First-principles data

## BaAlBO4 (Cm)
DFT-r2SCAN results
number of electrons in occupied 2p states per O atom: 5.2
occupied O 2p band center relative to the valence band maximum: -2.52 eV